Computed values

- AlGa<sub>3</sub>Ni<sub>12</sub> (P4/mmm, no. 123): DFT-r2SCAN unit cell volume 176.8 Å³, number of atoms in the cell 16, volume per atom 11.05 Å³
- CoRuTa<sub>4</sub> (I422, no. 97): SG4 volume of the unit cell (12 atoms) 192.1 Å³
- GdNbO4 (P2/c): MACE-MPA-0+D3(BJ) (machine-learned potential) unit cell volume (12 atoms) 152.6 Å³, volume per atom 12.72 Å³
- monoclinic CuO (C2/c): LAK unit cell volume (8 atoms) 90.08 Å³
- Na2YInO4 (R-3m): r2SCAN+rVV10 volume of the unit cell (hexagonal axes) 310.1 Å³, number of formula units Z 3
- UBaSb<sub>3</sub> (I4/mmm, no. 139): DFT-PBE unit-cell volume (Z = 4) 698.2 Å³
- Cu<sub>2</sub>SO<sub>3</sub> (P2<sub>1</sub>/c, no. 14): DFT-PBEsol cell volume V (Z = 4) 269.5 Å³, volume per atom 11.23 Å³
- BeCo (Pm-3m): PET-OMat-S (machine-learned potential) volume of the conventional unit cell (2 atoms) 17.40 Å³, volume per atom 8.701 Å³
- Na<sub>6</sub>O<sub>2</sub>Te (Pbam, no. 55): DFT-HSE06 unit cell volume 371.0 Å³, number of formula units Z 2
- Cs<sub>2</sub>GeCl<sub>3</sub>I<sub>3</sub> (R3m, no. 160): DFT-PBEsol conventional cell volume (hexagonal axes) 991.7 Å³, number of formula units Z 3
- GaAu<sub>5</sub>Ag (P4/mmm, no. 123): DFT-r2SCAN cell volume 125.9 Å³, number of atoms in the cell 7, volume per atom 17.99 Å³
- GeSi<sub>5</sub> (P3m1, no. 156): GFN1-xTB (tight binding) conventional cell volume (12 atoms) 268.3 Å³